ordered Cs1.5Rb0.5SbF5 (#38) was studied in G0W0+BSE, where its binding energy E_bind of the lowest momentum-direct exciton equals 1.587 eV, its energy of the lowest optically active exciton equals 6.264 eV and its BSE refractive index at 589 nm equals 1.597.
Within DFT (LDA), rock salt magnesium selenide (ε_[001] = +2.4%, uniaxial) is found to have a mean atomic volume of 19.9 Å³ per atom.
Within DFT (r2SCAN), lanthanum gallium garnet (#230) is found to have an electron–LO-phonon coupling constant α_e of 1.53, a polaron binding energy E_pol (electron) of 104 meV, an effective mass of the electron polaron of 0.47 mₑ, a Fröhlich α (holes) of 4.68, a polaron binding energy for holes of 335 meV and a hole polaron effective mass of 11 mₑ.
Within DFT (r2SCAN), AlGaBa (#8) is found to have a nearest-neighbour Ga–Al distance of 2.62 Å, a nearest-neighbour Ba–Ga distance of 3.45 Å and a nearest-neighbour Ba–Al distance of 3.48 Å.
RhHfAs (#62) was studied in DFT (r2SCAN), where its shear modulus equals 85.5 GPa, its modulus of elasticity equals 224 GPa, its transverse contraction ratio equals 0.31, its crystal density equals 12.2 g cm⁻³, its K equals 195 GPa and its Ranganathan–Ostoja-Starzewski anisotropy index equals 0.16.
Within HSE06+D3, ordered Mg0.25Cd0.75I2 (#186) is found to have a computed energy gap of 3.08 eV.
Ca4AsPO (#107) was studied in DFT (r2SCAN), where its specific isochoric heat capacity c_v at T = 298 K equals 0.563 J/(g K).
Within r²SCAN+rVV10 shifted to the HSE06 gap, C10H10Br2Cu2N2 (P-1) is found to have a computed energy difference ΔE (absorption onset minus band gap) of 0.11 eV, a direct absorption edge (α = 10 μm⁻¹) of 2.41 eV, a coefficient of direct absorption for 589 nm light of 0.46 per μm and an ideal solar cell efficiency for a 0.5 μm thick absorber with direct absorption only of 18.4 %.